Calculated properties

Q: What does PBEsol give for As1 Ga4 P3 in P$\bar{4}$m2?
A: The lowest optical phonon frequency at Γ (imaginary shown as negative) is 73.60 cm⁻¹, the orientationally averaged electronic relative permittivity ε$_{r}$,∞ is 11.33, the mean linear expansion coefficient α at 300 K is 5.272 ×10⁻⁶ K⁻¹, the Grüneisen constant γ at 300 K is 0.722, the C$_{p}$ at 300 K is 178.24 J/(mol K) and the entropy at 298.15 K is 223.28 J/(mol K).